First-principles data

When tetragonal Fe3Co4Al in P4/mmm is calculated with r²SCAN, the conventional cell volume (Z = 1) is 91.52 Å³. When tetragonal Rb3NbO8 in I-42m is calculated with MACE-MPA-0 (machine-learned potential), the unit-cell volume (Z = 2) is 425.3 Å³. When O3-NaTiS2 in R-3m is calculated with MACE-MPA-0 (machine-learned potential), the unit-cell volume (hexagonal axes) is 220.1 Å³ and the number of formula units Z is 3. We ran GGA-PBEsol on trigonal MgCd2O3 in P-3m1 and found that its unit cell volume (6 atoms) is 70.89 Å³.